1. HfTiSi (P4/nmm, no. 129): LDA unit cell volume (6 atoms) 100.6 Å³, volume per atom 16.77 Å³
2. TaPt2S2Se4 (P3m1, no. 156): rVV10 cell volume V 197.3 Å³, number of atoms in the cell 9
3. TiZr2WSi4 (Pmm2, no. 25): PBEsol cell volume (Z = 1) 129.7 Å³
4. LiLa2NbO6 (P2_1/c, no. 14): MACE-MPA-0 (machine-learned potential) volume of the conventional unit cell (Z = 2) 265.7 Å³
5. Sr4Fe2Ru2O11 (I4/mmm, no. 139): r2SCAN+U volume of the unit cell (38 atoms) 489.1 Å³
6. Nb2AlN3 (C2/m, no. 12): PET-MAD-S 1.6 (machine-learned potential) volume of the unit cell (24 atoms) 239.1 Å³
7. PtBr2 (P21/c): PET-OMat-S (machine-learned potential) unit cell volume 398.1 Å³, number of formula units Z 4
8. GeSi3O8 (P3_221, no. 154): r2SCAN unit cell volume 461.9 Å³, number of atoms in the cell 36
9. Au2PBi (I-42d, no. 122): r2SCAN unit-cell volume 382.2 Å³, number of atoms in the cell 16
10. Rb2LiScF6 (Fm-3m, no. 225): r2SCAN unit cell volume (Z = 4) 573.6 Å³
11. CaC2-III (C2/m): PBEsol cell volume (Z = 4) 188.4 Å³
12. ScNb2B4 (Immm, no. 71): PBEsol unit-cell volume 147.5 Å³, number of formula units Z 2